Simulation summary

r²SCAN+rVV10 run on Ni2RhIr in I-4m2, No. 119, Pd_Ir center, 1 of 9 replaced finished: density of states within about 0.4 eV of the Fermi level = 1.304 states/eV per atom